C1 Ge4 Sn1 (space group I4̄m2) | rMS-RPBEl | density of states within about 0.2 eV of the Fermi energy 0.194 states/eV per atom
AgZn2Al (space group Pmmn) | r2SCAN | density of states within about 0.2 eV of the Fermi energy 0.178 states/eV per atom
Al4 Pb2 Pt1 Sc2 (space group I4/mmm), cell parameters taken from Sc₂PtAl₄Ge₂ | r2SCAN | density of states within about 0.2 eV of the Fermi energy 0.290 states/eV per atom
As1 Cs1 P2 Zn4 (space group P4/mmm), cell parameters taken from CsCd₄P₂As | PBEsol | density of states within about 0.2 eV of the Fermi energy 0.176 states/eV per atom
CaVNiAs2 (space group I-4m2) | r2SCAN | density of states within about 0.2 eV of the Fermi energy 0.424 states/eV per atom | spin polarisation of the electronic states near the Fermi level 34.90 % | G_VRH 24.26 GPa | VRH Young's modulus 65.31 GPa | elastic stiffness constant C11 144.9 GPa | elastic stiffness constant C12 48.96 GPa
Se1 Sn1 Zn1 (space group P3m1), cell parameters taken from HgSnSe | MS-PBEl | density of states within about 0.2 eV of the Fermi energy 0.135 states/eV per atom
Ba2 Se4 Tc1 (space group I4/mmm) | LAK | density of states within about 0.2 eV of the Fermi energy 0.543 states/eV per atom
Cu1 Ir1 (space group R3̄m) | BEEF-vdW | density of states within about 0.2 eV of the Fermi energy 1.258 states/eV per atom | mean Fermi velocity ⟨v_F⟩ 3.420 10⁵ m/s | direction-averaged ω_p 6.677 eV | Drude ħω_p (ab-plane component) 7.382 eV | ω_p ∥ c 4.975 eV | mean ρ_0 × λ over crystal directions 5.695 10⁻¹⁶ Ω m²
Rb2CsRuF6 (space group Fm-3m) | MN15-L (remark: doubtful: the average over energy may be far from the value at the Fermi level itself, and can even change the other way) | density of states within about 0.2 eV of the Fermi energy 0.814 states/eV per atom
Au2 Rh1 Ta1 (space group P4/mmm) | PBEsol | density of states within about 0.2 eV of the Fermi energy 1.166 states/eV per atom | mean Fermi velocity ⟨v_F⟩ 2.637 10⁵ m/s | G_VRH 52.99 GPa | VRH Young's modulus 147.6 GPa | elastic stiffness constant C11 317.8 GPa | elastic stiffness constant C12 158.4 GPa
Hf4 Pd1 Rh1 (space group P4/mmm) | LDA+SOC | density of states within about 0.2 eV of the Fermi energy 0.745 states/eV per atom
Mg5 Rh1 Zn1 (space group P4/mmm) | r2SCAN | density of states within about 0.2 eV of the Fermi energy 0.402 states/eV per atom | G_VRH 27.79 GPa | VRH Young's modulus 71.61 GPa | elastic stiffness constant C11 106.2 GPa | elastic stiffness constant C12 20.00 GPa | elastic stiffness constant C13 46.16 GPa
ordered Hf₁.₅Ti₀.₅N (space group Amm2), under biaxial strain of +0.5% in the (001) plane | r2SCAN | density of states within about 0.2 eV of the Fermi energy 0.421 states/eV per atom | strain-induced change in total energy 0.990 meV atom⁻¹ | direction-averaged in-plane stress σ_ip (positive for tension) 2.301 GPa
SnGe (space group F-43m) | PBEsol | density of states within about 0.2 eV of the Fermi energy 0.047 states/eV per atom | G_VRH 30.75 GPa | VRH Young's modulus 77.16 GPa | total-energy difference E − E_P21 -60.56 meV atom⁻¹ | VRH Poisson's ratio 0.254 | estimated Vickers hardness (empirical correlation) 4.644 GPa
ordered Sr₀.₅Ca₀.₅Ir₂Ge₂ (space group Cmmm), under biaxial strain of +1% in the (001) plane | BEEF-vdW | density of states within about 0.2 eV of the Fermi energy 0.280 states/eV per atom | strain-induced change in total energy 2.320 meV atom⁻¹ | direction-averaged in-plane stress σ_ip (positive for tension) 2.067 GPa
CaYZn2Ga4 (space group Amm2) | MS0 | density of states within about 0.2 eV of the Fermi energy 0.348 states/eV per atom
InS (space group I4/mmm), at 1 GPa | WC | density of states within about 0.2 eV of the Fermi energy 0.037 states/eV per atom
Cu2 Mg1 Ti1 (space group Fm3̄m) | TM | density of states within about 0.2 eV of the Fermi energy 0.566 states/eV per atom | mean Fermi velocity ⟨v_F⟩ 3.919 10⁵ m/s
fluorite-type NiSi₂, under biaxial strain of +0.75% in the (110) plane | LDA | density of states within about 0.2 eV of the Fermi energy 0.298 states/eV per atom | mean Fermi velocity ⟨v_F⟩ 6.723 10⁵ m/s | strain-induced change in total energy 1.153 meV atom⁻¹ | direction-averaged in-plane stress σ_ip (positive for tension) 1.886 GPa
Mo2 Pt1 Ta1 (space group Ama2) | optB88-vdW | density of states within about 0.2 eV of the Fermi energy 1.067 states/eV per atom
Fe1 Ni1 (space group Pmma) | r2SCAN | density of states within about 0.2 eV of the Fermi energy 0.645 states/eV per atom | mean Fermi velocity ⟨v_F⟩ 3.825 10⁵ m/s | spin polarisation of the electronic states near the Fermi level -56.03 % | largest atomic spin magnetic moment 2.913 μ_B; vs observed: Fe0.5Ni0.5 (alloy, Fm-3m): ordered moment 2.54 μB (single crystal, for Fe, 300 K, disordered, neutron scattering)
CoIrGe2 (space group Pmn21), +2% uniaxial strain along [010] | LDA | density of states within about 0.2 eV of the Fermi energy 0.735 states/eV per atom
MgIn3 (space group Pm-3m) | LDA | density of states within about 0.2 eV of the Fermi energy 0.370 states/eV per atom
Ga1 Pd2 Sc1 (space group Cmcm) | HSE06 | density of states within about 0.2 eV of the Fermi energy 0.365 states/eV per atom